Calculated properties

Task: estimate the optB88-vdW result for Mo3P (Pm-3n, No. 223).
Answer: conventional cell volume 116.5 Å³, number of formula units Z 2 and volume per atom 14.56 Å³

Task: estimate the CHGNet 0.3.0 (machine-learned potential) result for NbN (I41md, No. 109).
Answer: conventional cell volume (Z = 4) 88.58 Å³

Q: What does DFT-r2SCAN give for AgMg2InS4 (Pmn21, No. 31)?
A: The conventional cell volume is 378.6 Å³, the number of formula units Z is 2 and the volume per atom is 23.66 Å³.

Q: What does PET-OMat-S (machine-learned potential) give for MnP-type ZrTe (Pnma)?
A: The conventional cell volume (8 atoms) is 197.2 Å³.